Calculated properties

PBEsol run on NaMoO2 (R-3m) finished: lowest ω_opt(Γ) (< 0 if imaginary) = 190.8 1/cm
PBEsol run on TiRhIrAl (P4mm) finished: lowest ω_opt(Γ) (< 0 if imaginary) = 125.4 1/cm
PBEsol run on ordered Sc0.5Al0.5N (R3m) finished: lowest ω_opt(Γ) (< 0 if imaginary) = 161.6 1/cm, mean κ_lat (T = 300 K) = 76.66 W m⁻¹ K⁻¹, lattice thermal conductivity κ⊥ (normal to c) at 300 K = 91.15 W m⁻¹ K⁻¹, κL along the c axis at 300 K = 47.66 W m⁻¹ K⁻¹, mean phonon thermal conductivity κph at 300 K, excluding phonon-isotope scattering = 76.71 W m⁻¹ K⁻¹
r2SCAN run on ZrMoNb2N4 (P-6m2) finished: lowest ω_opt(Γ) (< 0 if imaginary) = 105.5 1/cm
MACE-MPA-0 (machine-learned potential) run on Ba3PbTa2O9 (P-3m1) finished: lowest ω_opt(Γ) (< 0 if imaginary) = -101.1 1/cm
PET-OMat-S (machine-learned potential) run on WMoC (P21212) finished: lowest ω_opt(Γ) (< 0 if imaginary) = 112.5 1/cm
PBEsol run on alpha-lithium aluminium oxide, -4.5% strain along [0001], no Poisson relaxation finished: lowest ω_opt(Γ) (< 0 if imaginary) = 308.6 1/cm
GFN1-xTB (tight binding) run on alpha-titanium (P63/mmc) finished: lowest ω_opt(Γ) (< 0 if imaginary) = 151.9 1/cm